crystal, space group, theory, result
Ca₈N₂Bi₂TeSe, Amm2, HSE06 hybrid DFT, conventional cell volume 726.6 Å³; number of formula units Z 2
Zr₂GeAsTe₂, P4̄m2, vdW-DF3-opt1, cell volume V (6 atoms) 130.2 Å³
Ge₃Si₃N₈, C2, r2SCAN meta-GGA, cell volume V 291.0 Å³; number of formula units Z 2
K2HgSnTe4, I-42m, r²SCAN+rVV10, unit cell volume (Z = 2) 540.3 Å³